DFT results

Fe1 Ni1 (I4₁/amd, no. 141) by r²SCAN → volume of the conventional unit cell 90.16 Å³, number of formula units Z 4
HfZrTi2S4Se4 (C2/m) by rVV10 → volume of the conventional unit cell 545.8 Å³, number of formula units Z 2
strontium hafnium oxide (SrHfO₃) (P4/mbm, no. 127) by MACE-MPA-0+D3(BJ) (machine-learned potential) → volume of the conventional unit cell 137.1 Å³, number of formula units Z 2
Al3 Co4 Ge1 (Im3̄m, no. 229) by r²SCAN → volume of the conventional unit cell 183.5 Å³, number of atoms in the cell 16
Al1 B2 Ga1 Sb4 (Pmm2, no. 25) by rVV10 → volume of the conventional unit cell 213.6 Å³, number of formula units Z 1, volume per atom 26.70 Å³
MgScMoO4 (Imma) by GGA-PBEsol → volume of the conventional unit cell 315.4 Å³, number of formula units Z 4
Al2 Ga1 In1 N4 (P4/mmm, no. 123) by PET-OMat-S+D3(BJ) (machine-learned potential) → volume of the conventional unit cell (8 atoms) 78.94 Å³
Ag1 Ba8 Pd3 (R3̄m, no. 166) by r²SCAN+rVV10 → volume of the conventional unit cell (hexagonal axes) 1631 Å³, number of formula units Z 3
N3 Sc2 Y1 (P3̄m1, no. 164) by r²SCAN+rVV10 → volume of the conventional unit cell (6 atoms) 74.28 Å³
Co1 Li2 O2 Se2 Sr2 (I4/mmm, no. 139) by SevenNet-l3i5 (machine-learned potential) (remark: doubtful: it relaxed to a cell whose proportions differ from the given one's by over 8%) → volume of the conventional unit cell (18 atoms) 316.2 Å³
alpha-titanium (P6₃/mmc, no. 194) by GGA-PBEsol → volume of the conventional unit cell (2 atoms) 33.27 Å³
CsKSnCl6 (P42/mmc) by GGA-PBEsol → volume of the conventional unit cell (18 atoms) 522.5 Å³, volume per atom 29.03 Å³
Ta2CrOs (P4/mmm) by HSE → volume of the conventional unit cell (Z = 1) 60.79 Å³
niobium iron antimonide (NbFeSb) (F4̄3m, no. 216) by GGA-PBE → volume of the conventional unit cell (Z = 4) 211.4 Å³
TaVCN (R3m) by GGA-PBE → volume of the conventional unit cell (hexagonal axes) 120.2 Å³, number of formula units Z 3
CaTi2GeO6 (Fm-3m) by CHGNet 0.3.0 (machine-learned potential) → volume of the conventional unit cell (40 atoms) 465.9 Å³